Calculated properties

r²SCAN+U run on FrMn4O8 (francium manganese oxide) (C2/m, monoclinic) finished: saturation magnetization = 0.054 T
r²SCAN run on Mn5Si3 (manganese silicide) (I4/mcm, tetragonal) finished: saturation magnetization = 1.61 T, spin polarization at EF = -13 %
r²SCAN run on VCr4Mn5 intermetallic (P4/mmm, tetragonal) finished: saturation magnetization = 0.27 T, spin polarization at EF = 21 %
r²SCAN run on CaCr4S8 (R-3m) finished: saturation magnetization = 0.43 T, spin polarization at EF = 93 %
r²SCAN run on O3-VNaS2 (R-3m, rhombohedral) finished: saturation magnetization = 0.32 T, spin polarization at EF = 100 %
r²SCAN run on EuNiAl4Si2 (P4/mmm) finished: saturation magnetization = 0.59 T, spin polarization at EF = 22 %
r²SCAN run on Ni15RhGe4 (nickel rhodium germanide) (P4/mmm, tetragonal) finished: saturation magnetization = 0.27 T, spin polarization at EF = -59 %
r²SCAN run on Sc5Au2 intermetallic (Ibam, orthorhombic) finished: saturation magnetization = 0.079 T, spin polarization at EF = 74 %
r²SCAN run on V10Si6C (P-31m, trigonal) finished: saturation magnetization = 0.037 T, spin polarization at EF = 12 %
r²SCAN run on MoCr2Pt9 (P4/mmm) finished: saturation magnetization = 0.48 T, spin polarization at EF = 57 %
r²SCAN run on Rb3CdF6 (P21/c) finished: saturation magnetization = 0.058 T, spin polarization at EF = -100 %
r²SCAN+U run on Ni4(PO4)3 (I-42d) finished: saturation magnetization = 0.42 T, spin polarization at EF = 100 %
r²SCAN run on Ag2CuF6 (silver copper fluoride) (P21/c, monoclinic) finished: saturation magnetization = 0.27 T, spin polarization at EF = -100 %
r²SCAN+U+rVV10 run on NaLi2VBr6 (sodium lithium vanadium bromide) (R3, rhombohedral) finished: saturation magnetization = 0.095 T
r²SCAN run on FeNiSn4 intermetallic (P4/mcc, tetragonal) finished: saturation magnetization = 0.22 T, spin polarization at EF = 34 %
r²SCAN run on ThEuGe2O7 (C2, monoclinic) finished: saturation magnetization = 0.47 T